First-principles data

compound; symmetry; case; theory; remark; result
rhodium(III) oxide(II); -; point defect Mn_{Rh}, growth conditions giving the lowest defect formation energy; r²SCAN with HSE06 band edges; further charges may be stable; formation energy with Fermi level in mid gap 0.33 eV
Hf₂CoRhSb₂; Pm; -; DFT-r2SCAN; -; "electrons per atom (filled shells, Hf 5d) 3.0; band centre from the valence band top (filled shells, Hf 5d) -2.40 eV; electrons per atom (filled shells, Co 3d) 8.1; band centre from the valence band top (filled shells, Co 3d) -1.49 eV; electrons per atom (filled shells, Rh 4d) 8.4; band centre from the valence band top (filled shells, Rh 4d) -2.95 eV"